Simulation summary

Compound  Space group  Case  Theory  Remark  Result
tetragonal AlZn2CuTe4  I-42m, tetragonal  electron transport  r2SCAN+SOC  -  highest power factor over relaxation time (300 K) 18 ×10¹⁰ W/(m K² s); highest power factor over relaxation time (600 K) 58 ×10¹⁰ W/(m K² s); highest power factor over relaxation time (900 K) 100 ×10¹⁰ W/(m K² s)
monoclinic ordered CdSnSb1.5As0.5  C2, monoclinic  electron transport  r2SCAN+SOC  The undoped crystal's own electrons and holes change the coefficient by 10 μV/K or more up to 10¹⁸ per cm³ at 300 K, up to 10¹⁸ at 600 K and up to 10¹⁹ at 900 K, and the second set's often at heavier doping and lower temperature too. Those values hang on the gap, and on giving electrons and holes the same relaxation time. r2SCAN usually makes a gap too narrow. HSE06 gives these bands a gap of 0.04 eV  highest power factor over relaxation time (300 K) 6.4 ×10¹⁰ W/(m K² s); highest power factor over relaxation time (600 K) 25 ×10¹⁰ W/(m K² s); highest power factor over relaxation time (900 K) 49 ×10¹⁰ W/(m K² s)
Bi2O2Te  I4/mmm  holes  HSE06+SOC  -  highest power factor over relaxation time (300 K) 22 ×10¹⁰ W/(m K² s); highest power factor over relaxation time (600 K) 38 ×10¹⁰ W/(m K² s); highest power factor over relaxation time (900 K) 49 ×10¹⁰ W/(m K² s)
monoclinic Sn2AgAs3  Cc, monoclinic  electron transport  HSE06+SOC  -  highest power factor over relaxation time (300 K) 6.0 ×10¹⁰ W/(m K² s); highest power factor over relaxation time (600 K) 21 ×10¹⁰ W/(m K² s); highest power factor over relaxation time (900 K) 42 ×10¹⁰ W/(m K² s)
rhombohedral SnZrCa2O6  R3, rhombohedral  free holes  HSE06+SOC  The holes are so heavy that they may hop rather than move in bands, which the calculation assumes  highest power factor over relaxation time (300 K) 23 ×10¹⁰ W/(m K² s); highest power factor over relaxation time (600 K) 26 ×10¹⁰ W/(m K² s); highest power factor over relaxation time (900 K) 29 ×10¹⁰ W/(m K² s)
NaNdSe2  R-3m  holes  r2SCAN+SOC  -  highest power factor over relaxation time (300 K) 9.1 ×10¹⁰ W/(m K² s); highest power factor over relaxation time (600 K) 22 ×10¹⁰ W/(m K² s); highest power factor over relaxation time (900 K) 36 ×10¹⁰ W/(m K² s)
rhombohedral ordered W0.5Mo0.5O3  R3m, rhombohedral  free holes  r2SCAN+SOC  -  highest power factor over relaxation time (300 K) 41 ×10¹⁰ W/(m K² s); highest power factor over relaxation time (600 K) 76 ×10¹⁰ W/(m K² s); highest power factor over relaxation time (900 K) 98 ×10¹⁰ W/(m K² s)
rock-salt RbBr  Fm-3m  electrons  r2SCAN+SOC  -  highest power factor over relaxation time (300 K) 2.6 ×10¹⁰ W/(m K² s); highest power factor over relaxation time (600 K) 7.1 ×10¹⁰ W/(m K² s); highest power factor over relaxation time (900 K) 13 ×10¹⁰ W/(m K² s)
monoclinic BiLaS3  P21/m, monoclinic  free holes  HSE06+SOC  -  highest power factor over relaxation time (300 K) 9.9 ×10¹⁰ W/(m K² s); highest power factor over relaxation time (600 K) 18 ×10¹⁰ W/(m K² s); highest power factor over relaxation time (900 K) 24 ×10¹⁰ W/(m K² s)
cubic Fe3Mg4Ca4H22  P-43m, cubic  electron transport  r2SCAN+SOC  -  highest power factor over relaxation time (300 K) 8.0 ×10¹⁰ W/(m K² s); highest power factor over relaxation time (600 K) 27 ×10¹⁰ W/(m K² s); highest power factor over relaxation time (900 K) 49 ×10¹⁰ W/(m K² s)
rhombohedral InScF6  R-3, rhombohedral  electron transport  r2SCAN+SOC  -  highest power factor over relaxation time (with a coefficient of at least 100 microvolt per K, 300 K) 3.4 ×10¹⁰ W/(m K² s); highest power factor over relaxation time (with a coefficient of at least 100 microvolt per K, 600 K) 22 ×10¹⁰ W/(m K² s)
triclinic ordered PbZr0.75Ti0.25O3  P1, triclinic  free holes  HSE06+SOC  -  highest power factor over relaxation time (300 K) 13 ×10¹⁰ W/(m K² s); highest power factor over relaxation time (600 K) 29 ×10¹⁰ W/(m K² s); highest power factor over relaxation time (900 K) 37 ×10¹⁰ W/(m K² s)
KNOF2  Pnma  electrons  HSE06+SOC  The electrons are so heavy that they may hop rather than move in bands, which the calculation assumes  highest power factor over relaxation time (300 K) 10 ×10¹⁰ W/(m K² s); highest power factor over relaxation time (600 K) 12 ×10¹⁰ W/(m K² s); highest power factor over relaxation time (900 K) 12 ×10¹⁰ W/(m K² s)
Zn(N3)2  C2  holes  r2SCAN+SOC  -  highest power factor over relaxation time (with a coefficient of at least 100 microvolt per K, 300 K) 7.1 ×10¹⁰ W/(m K² s)
smithsonite (zinc(II) carbonate)  R-3c, rhombohedral  free holes  r2SCAN+SOC  -  highest power factor over relaxation time (300 K) 33 ×10¹⁰ W/(m K² s); highest power factor over relaxation time (600 K) 63 ×10¹⁰ W/(m K² s); highest power factor over relaxation time (900 K) 78 ×10¹⁰ W/(m K² s)
monoclinic InKRb2F6  -  free holes  r2SCAN+SOC  The holes are so heavy that they may hop rather than move in bands, which the calculation assumes  highest power factor over relaxation time (300 K) 16 ×10¹⁰ W/(m K² s); highest power factor over relaxation time (600 K) 12 ×10¹⁰ W/(m K² s); highest power factor over relaxation time (900 K) 9.4 ×10¹⁰ W/(m K² s)
rhombohedral indium(II) sulfide  R-3m, rhombohedral  electron transport  r2SCAN+SOC  -  highest power factor over relaxation time (with a coefficient of at least 100 microvolt per K, 600 K) 4.6 ×10¹⁰ W/(m K² s); highest power factor over relaxation time (with a coefficient of at least 100 microvolt per K, 900 K) 9.4 ×10¹⁰ W/(m K² s)
beta-anhydrous magnesium sulfate  -  free holes  HSE06+SOC  -  highest power factor over relaxation time (300 K) 15 ×10¹⁰ W/(m K² s); highest power factor over relaxation time (600 K) 27 ×10¹⁰ W/(m K² s); highest power factor over relaxation time (900 K) 30 ×10¹⁰ W/(m K² s)
orthorhombic copper zinc silicon selenide  -  electron transport  HSE06+SOC  -  highest power factor over relaxation time (with a coefficient of at least 100 microvolt per K, 300 K) 1.6 ×10¹⁰ W/(m K² s); highest power factor over relaxation time (with a coefficient of at least 100 microvolt per K, 600 K) 4.5 ×10¹⁰ W/(m K² s)
orthorhombic Bi2TeO6  Cmce, orthorhombic  free holes  r2SCAN+SOC  -  highest power factor over relaxation time (300 K) 16 ×10¹⁰ W/(m K² s); highest power factor over relaxation time (600 K) 26 ×10¹⁰ W/(m K² s); highest power factor over relaxation time (900 K) 32 ×10¹⁰ W/(m K² s)
BaPtO2  Cmcm  electrons  HSE06+SOC  -  highest power factor over relaxation time (300 K) 3.7 ×10¹⁰ W/(m K² s); highest power factor over relaxation time (600 K) 9.8 ×10¹⁰ W/(m K² s); highest power factor over relaxation time (900 K) 18 ×10¹⁰ W/(m K² s)
triclinic Ag2BaGeSeS3  P1, triclinic  free holes  HSE06+SOC  -  highest power factor over relaxation time (300 K) 2.8 ×10¹⁰ W/(m K² s); highest power factor over relaxation time (600 K) 7.8 ×10¹⁰ W/(m K² s); highest power factor over relaxation time (900 K) 14 ×10¹⁰ W/(m K² s)
monoclinic ZnSiAsP  Cc, monoclinic  free holes  HSE06+SOC  -  highest power factor over relaxation time (300 K) 12 ×10¹⁰ W/(m K² s); highest power factor over relaxation time (600 K) 41 ×10¹⁰ W/(m K² s); highest power factor over relaxation time (900 K) 75 ×10¹⁰ W/(m K² s)
monoclinic SnYF7  P21/c, monoclinic  electron transport  HSE06+SOC  -  highest power factor over relaxation time (300 K) 3.4 ×10¹⁰ W/(m K² s); highest power factor over relaxation time (600 K) 9.6 ×10¹⁰ W/(m K² s); highest power factor over relaxation time (900 K) 15 ×10¹⁰ W/(m K² s)
triclinic C4H7N8NaO3  P-1, triclinic  electron transport  HSE06+SOC  -  highest power factor over relaxation time (300 K) 7.9 ×10¹⁰ W/(m K² s); highest power factor over relaxation time (600 K) 11 ×10¹⁰ W/(m K² s); highest power factor over relaxation time (900 K) 12 ×10¹⁰ W/(m K² s)
trigonal TiCaTeO6  P312, trigonal  free holes  HSE06+SOC  The holes are so heavy that they may hop rather than move in bands, which the calculation assumes  highest power factor over relaxation time (300 K) 16 ×10¹⁰ W/(m K² s); highest power factor over relaxation time (600 K) 19 ×10¹⁰ W/(m K² s); highest power factor over relaxation time (900 K) 20 ×10¹⁰ W/(m K² s)
cubic Cs3N4H12F3  I-43d, cubic  free holes  HSE06+SOC  The holes are so heavy that they may hop rather than move in bands, which the calculation assumes  highest power factor over relaxation time (300 K) 7.6 ×10¹⁰ W/(m K² s); highest power factor over relaxation time (600 K) 7.9 ×10¹⁰ W/(m K² s); highest power factor over relaxation time (900 K) 6.7 ×10¹⁰ W/(m K² s)
monoclinic ordered Mg0.5Cd0.5S  Cm, monoclinic  free holes  HSE06+SOC  -  highest power factor over relaxation time (with a coefficient of at least 100 microvolt per K, 300 K) 15 ×10¹⁰ W/(m K² s)
hexagonal GaCdNd  P-62m, hexagonal  free holes  HSE06  -  highest power factor over relaxation time (300 K) 2.3 ×10¹⁰ W/(m K² s); highest power factor over relaxation time (600 K) 5.1 ×10¹⁰ W/(m K² s); highest power factor over relaxation time (900 K) 5.5 ×10¹⁰ W/(m K² s)
monoclinic BaAs2P  C2/m, monoclinic  free holes  HSE06+SOC  -  highest power factor over relaxation time (with a coefficient of at least 100 microvolt per K, 300 K) 5.5 ×10¹⁰ W/(m K² s); highest power factor over relaxation time (with a coefficient of at least 100 microvolt per K, 600 K) 14 ×10¹⁰ W/(m K² s)
monoclinic Sn5CaSe6  C2/m, monoclinic  free holes  HSE06+SOC  -  highest power factor over relaxation time (with a coefficient of at least 100 microvolt per K, 300 K) 8.8 ×10¹⁰ W/(m K² s)
orthorhombic ordered CaTe0.8S0.2  Immm, orthorhombic  free holes  HSE06+SOC  -  highest power factor over relaxation time (with a coefficient of at least 100 microvolt per K, 300 K) 2.6 ×10¹⁰ W/(m K² s); highest power factor over relaxation time (with a coefficient of at least 100 microvolt per K, 600 K) 8.9 ×10¹⁰ W/(m K² s)